Simulation summary

vdW-DF3-opt2 predicts that Zn2P2Se6 in #148 has a volume of 22.6 Å³ per atom.